Calculated properties

Task: estimate the SevenNet-l3i5 (machine-learned potential) result for trigonal AgCuAl₄ [P3m1, No. 156].
Answer: lowest optical phonon frequency at Γ (imaginary shown as negative) 52.59 1/cm

Q: What does the study of doping limits (r2SCAN, against HSE06's band edges) give for CaZrN2 [R-3m]?
A: The lowest Fermi level attainable by p-type doping, referenced to the VBM is 0.55 eV, the n-type doping limit below the CBM is -1.07 eV and the larger of the n-type and p-type doping limits is 0.55 eV.

Q: What does PBEsol give for orthorhombic KTlSeS [Ima2, No. 46] (+2.25% strain along the [010] axis, no transverse cell relaxation)?
A: The lowest optical phonon frequency at Γ (imaginary shown as negative) is 40.71 1/cm.

Task: estimate the r²SCAN result for cubic PdTi₂S₄ [Fd-3m, No. 227].
Answer: Pd-4d N(E_F) per eV per Pd atom 0.27, Ti-3d N(E_F) per eV per Ti atom 0.44 and S-3p N(E_F) per eV per S atom 0.077

Task: estimate the PBEsol result for MnAgZnIn [P4mm] (-2.25% uniaxial strain along [110], other dimensions held) (remark: doubtful: it relaxed to a cell whose proportions differ from the given one's by over 8%).
Answer: lowest optical phonon frequency at Γ (imaginary shown as negative) 75.82 1/cm

Q: What does r²SCAN give for NdCuSi [P63/mmc]?
A: The Drude plasma frequency is 2.9 eV, the root-mean-square Fermi velocity is 0.39 ×10⁶ m/s, the ω_log is 15 meV, the Allen–Dynes root-mean-square phonon frequency ω_2 is 20 meV, the λ⟨(ħω)²⟩ is 130 meV² and the energy below which phonons contribute 50% of the EPC constant λ is 15 meV.

Q: What does r²SCAN give for tetragonal AuCu₂Al [P4/mmm, No. 123]?
A: The electronic density of states near the Fermi level (within about 0.2 eV) is 0.285 states/eV per atom and the mean magnitude of the group velocity on the Fermi surface is 11.42 10⁵ m/s.

Task: estimate the r²SCAN result for wurtzite CdS [P63mc].
Answer: temperature coefficient of the conduction band edge at room temperature (fixed lattice) -0.25 meV/K, ZPR_c at fixed lattice constants -36 meV and fixed-lattice ΔE_CBM(300 K) -93 meV

Q: What does r²SCAN give for cubic Ca₃Pd₆Ga₂ [Im-3m, No. 229]?
A: The average QTAIM atomic volume of Ca is 15.1 Å3, the average QTAIM atomic volume of Pd is 21.4 Å3 and the average QTAIM atomic volume of Ga is 18.5 Å3.

Task: estimate the r2SCAN+SOC result for chalcopyrite ZnSiSb₂ (remark: The undoped crystal's own electrons and holes change the coefficient by 10 μV/K or more up to 10¹⁹ per cm³ at 900 K, and the second set's often at heavier doping and lower temperature too. Those values hang on the gap, and on giving electrons and holes the same relaxation time. r2SCAN usually makes a gap too narrow. HSE06 gives these bands a gap of 1.02 eV).
Answer: ratio of a-axis electrical conductivity to relaxation time at 600 K without doping 0.0088 ×10¹⁸ per Ω m s, ratio of a-axis electrical conductivity to relaxation time at 900 K without doping 0.16 ×10¹⁸ per Ω m s, relaxation-time-normalized electrical conductivity of the undoped crystal parallel to the c axis at 600 K 0.0096 ×10¹⁸ per Ω m s and relaxation-time-normalized electrical conductivity of the undoped crystal parallel to the c axis at 900 K 0.18 ×10¹⁸ per Ω m s

Q: What does r²SCAN give for Sr2(O2)F2 [C2/m]?
A: The bulk elastic modulus is 77 GPa.

Q: What does HSE06 give for amorphous S₆₃.₂As₂₂Te₁₄.₈ (remark: a learned potential made the glass)?
A: The calculated E_g excluding tail states is 2.261 eV.

Task: estimate the HSE06 result for La(SeO3)2 [C2/c].
Answer: calculated band gap E_g 0.00 eV

Q: What does r2SCAN+rVV10 give for InGaSe3 [P61]?
A: The electron band mass is 0.17 m0.

Q: What does r²SCAN give for Ru5Ga4Ge [P4/mmm]?
A: The ⟨q_Bader⟩(Ru) is -0.53 e, the ⟨q_Bader⟩(Ga) is 0.56 e and the ⟨q_Bader⟩(Ge) is 0.42 e.

Task: estimate the r2SCAN+rVV10 result for tetragonal Zn₂SiTe₄ [I-42m, No. 121].
Answer: hole effective mass in the ab plane 0.72 m0 and hole effective mass along c 0.60 m0

Task: estimate the r²SCAN result for orthorhombic Ag₇Zn₂Al₂ [Imm2, No. 44].
Answer: DOS at E_F 0.25 per eV per atom

Task: estimate the an optimally tuned hybrid with spin-orbit coupling result for monoclinic InAlTe₃ [Cc, No. 9].
Answer: calculated band gap E_g 1.92 eV

Q: What does r²SCAN give for orthorhombic Ni₅RhZn₆ [Cmmm, No. 65]?
A: The energy width ΔE of the hyperbolic window is 0.00 eV and the interband ε_2 averaged over 800–2500 nm is 30.

Q: What does r²SCAN give for orthorhombic Tm₅Ni₂In₄ [Pbam, No. 55]?
A: The DOS at E_F is 0.55 per eV per atom.

Q: What does r2SCAN+rVV10 give for WRh3As5 [P21/m]?
A: The density is 9.53 g/cc, the E_compound − E_competing phases is 115 meV/atom, the cohesive energy is 4.97 eV per atom and the electronic DOS g(E_F) is 0.34 per eV per atom.

Task: estimate the MS-B86bl result for rhombohedral CaCdPH [R-3m, No. 166].
Answer: m_h* (harmonic average over directions) 0.282 m0

Q: What does r²SCAN give for BaBiF5 [Pbcm]?
A: The calculated band gap E_g is 5.99 eV.

Task: estimate the HSE06 result for K2Sc2TiS6 [C2/m].
Answer: calculated direct gap E_g^dir 2.25 eV and calculated fundamental gap including spin–orbit effects 1.93 eV